rocksalt strontia in Fm-3m, No. 225, native strontium interstitial, at the allowed chemical potentials that minimize its formation energy by r²SCAN with HSE06 band edges (remark: further charges may be stable) → formation energy with Fermi level at valence band top (charge +1) 3.59 eV, formation energy with Fermi level at valence band top (charge 0) 8.37 eV
CuScHfS4 in Imma, interstitial H, in the growth that favours it most by r²SCAN with HSE06 band edges → formation energy with Fermi level at valence band top (charge +1) 0.82 eV, formation energy with Fermi level at valence band top (charge 0) 1.72 eV, formation energy with Fermi level at valence band top (charge -1) 2.82 eV
Mg₅O₆Zn in C2/m, No. 12, chlorine at the oxygen position, 8j site at (0.25, 0.17, 0.25), most favorable growth conditions for the defect by r²SCAN with HSE06 band edges → formation energy with Fermi level at valence band top (charge +1) 0.03 eV, formation energy with Fermi level at valence band top (charge 0) 5.49 eV
Mo₂Se₄Te₂W in P3m1, No. 156, selenium vacancy, under growth conditions most conducive to the defect, on the 1a site at (0, 0, 0.39) by r²SCAN+rVV10 with HSE06 band edges → formation energy with Fermi level at valence band top (charge 0) 2.39 eV, formation energy with Fermi level at valence band top (charge -1) 2.94 eV, formation energy with Fermi level at valence band top (charge -2) 4.03 eV
Ca₆O₈Sn in Fm-3m, No. 225, calcium vacancy, at the allowed chemical potentials that minimize its formation energy by r²SCAN with HSE06 band edges (remark: further charges may be stable) → formation energy with Fermi level at valence band top (charge +4) 4.11 eV, formation energy with Fermi level at valence band top (charge +3) 3.79 eV, formation energy with Fermi level at valence band top (charge +2) 3.47 eV, formation energy with Fermi level at valence band top (charge +1) 4.01 eV, formation energy with Fermi level at valence band top (charge 0) 4.96 eV, formation energy with Fermi level at valence band top (charge -1) 4.97 eV
Be₂GeP₄Sn in I-4, No. 82, germanium vacancy, at the allowed chemical potentials that minimize its formation energy by r²SCAN with HSE06 band edges (remark: further charges may be stable) → formation energy with Fermi level at valence band top (charge +2) 1.69 eV, formation energy with Fermi level at valence band top (charge +1) 1.59 eV, formation energy with Fermi level at valence band top (charge 0) 1.84 eV, formation energy with Fermi level at valence band top (charge -3) 7.60 eV
Zn3TeS2 in Cc, Te vacancy, in the growth that favours it most by r²SCAN with HSE06 band edges → formation energy with Fermi level at valence band top (charge +2) -0.36 eV, formation energy with Fermi level at valence band top (charge +1) 1.30 eV, formation energy with Fermi level at valence band top (charge 0) 2.10 eV
Ag₂Cd₃P₁₀ in R3m, No. 160, sulfur at the phosphorus position, 9b site (0.18, 0.82, 0.24), under growth conditions most favorable to the defect by r²SCAN with HSE06 band edges → formation energy with Fermi level at valence band top (charge +1) 0.53 eV, formation energy with Fermi level at valence band top (charge 0) 1.74 eV, formation energy with Fermi level at valence band top (charge -1) 2.97 eV
N₃ScW in P2₁/m, No. 11, scandium-on-tungsten antisite, host decomposition products as atomic reservoirs by r²SCAN with HSE06 band edges (remark: further charges may be stable) → formation energy with Fermi level at valence band top (charge -3) 8.43 eV
SnGeO4 in Cmmm, interstitial Ge, in the growth that favours it most by r²SCAN with HSE06 band edges (remark: further charges may be stable) → formation energy with Fermi level at valence band top (charge +4) -5.46 eV, formation energy with Fermi level at valence band top (charge +3) -2.49 eV, formation energy with Fermi level at valence band top (charge +2) -0.95 eV, formation energy with Fermi level at valence band top (charge +1) 1.94 eV, formation energy with Fermi level at valence band top (charge 0) 4.89 eV
BeCdS₂ in I-42d, No. 122, chlorine at the sulfur position, at the allowed chemical potentials that minimize its formation energy by r²SCAN with HSE06 band edges (remark: further charges may be stable) → formation energy with Fermi level at valence band top (charge +1) -1.32 eV, formation energy with Fermi level at valence band top (charge -1) 4.91 eV
orthorhombic magnesium silicon nitride, native silicon interstitial, at the allowed chemical potentials that minimize its formation energy by r²SCAN with HSE06 band edges → formation energy with Fermi level at valence band top (charge +3) 0.24 eV, formation energy with Fermi level at valence band top (charge +2) 1.78 eV, formation energy with Fermi level at valence band top (charge +1) 5.03 eV, formation energy with Fermi level at valence band top (charge 0) 8.44 eV, formation energy with Fermi level at valence band top (charge -1) 12.36 eV
AlLa₃O₆ in Cmc2₁, No. 36, praseodymium at the lanthanum position, under growth conditions most conducive to the defect, on the 4a site at (0, 0.11, 0) by r²SCAN with HSE06 band edges → formation energy with Fermi level at valence band top (charge +3) -1.05 eV, formation energy with Fermi level at valence band top (charge -1) 5.86 eV
O₇STe₂ in Pmn2₁, No. 31, interstitial hydrogen, at the allowed chemical potentials that minimize its formation energy by r²SCAN+rVV10 with HSE06 band edges (remark: The perfect crystal gains by a distortion that a defect or a carrier set off in another calculation, so it is probably unstable at 0 K, and these numbers are for the undistorted form) → formation energy with Fermi level at valence band top (charge +1) -1.50 eV, formation energy with Fermi level at valence band top (charge 0) 1.60 eV, formation energy with Fermi level at valence band top (charge -1) 4.48 eV
Ga4SnSb2Se in I-42m, C on Sb's site, in the growth that favours it most by r²SCAN+rVV10 with HSE06 band edges → formation energy with Fermi level at valence band top (charge 0) 1.99 eV, formation energy with Fermi level at valence band top (charge -1) 2.01 eV
BeLiP in P4/nmm, No. 129, ytterbium at the lithium position, at the allowed chemical potentials that minimize its formation energy by r²SCAN with HSE06 band edges → formation energy with Fermi level at valence band top (charge +2) -0.01 eV, formation energy with Fermi level at valence band top (charge +1) 0.06 eV, formation energy with Fermi level at valence band top (charge 0) 1.80 eV